DFT results

1. hcp Cd [P63/mmc]: LDA unit cell volume 39.50 Å³, number of atoms in the cell 2
2. KO₉Si₂V₃ [P6₃/mmc]: r2SCAN+U unit cell volume 380.1 Å³, number of formula units Z 2
3. O₆TiV₂ [Pnnm]: r2SCAN+U unit cell volume 181.1 Å³, number of formula units Z 2
4. Ge₃NiY [Cmmm]: r2SCAN unit cell volume 357.2 Å³, number of formula units Z 4